Computed values

BaMnF5 (space group P212121) by r2SCAN+U -> volume magnetization μ_0M 0.47 T
YSc₃ (space group Pmmn) by DFT (r2SCAN) -> volume magnetization μ_0M 0.30 T, spin polarization at the Fermi level -11 %
FeRh₄ZnIn₂ (space group P4/mmm) by DFT (r2SCAN) -> volume magnetization μ_0M 0.44 T, spin polarization at the Fermi level -16 %
ganomalite (Ca₅Pb₉MnSi₉O₃₃) by r2SCAN+U -> volume magnetization μ_0M 0.069 T
U₂ReSi₃ (space group P6₃/mmc) by DFT (r2SCAN) -> volume magnetization μ_0M 0.35 T, spin polarization at the Fermi level 81 %
FeNi₃ (space group P4/mmm) by DFT (r2SCAN) -> volume magnetization μ_0M 1.33 T, spin polarization at the Fermi level -75 % [lab value: FeNi3 (fcc): saturation magnetisation 1.265 T (300 K)]
Rb₃Pu(PO₄)₂ (space group C2/m) by r2SCAN+U -> volume magnetization μ_0M 0.25 T
La₃AgSn₂ (space group Pnma) by DFT (r2SCAN) -> volume magnetization μ_0M 0.12 T, spin polarization at the Fermi level 56 %
Y4RhIr3 (space group P4/mmm) by DFT (r2SCAN) -> volume magnetization μ_0M 0.015 T, spin polarization at the Fermi level 16 %
FePd₇ (space group Fm3̄m) by DFT (r2SCAN) -> volume magnetization μ_0M 0.60 T, spin polarization at the Fermi level -76 %
Fe₅Co₂ (space group C2/m) by DFT (r2SCAN) -> volume magnetization μ_0M 2.48 T, spin polarization at the Fermi level -34 %
Ba₅V₅O₁₄ (space group C2) by r2SCAN+U -> volume magnetization μ_0M 0.23 T
Cs₂Pu₃RuO₁₂ (space group P1̄) by r2SCAN+U -> volume magnetization μ_0M 0.36 T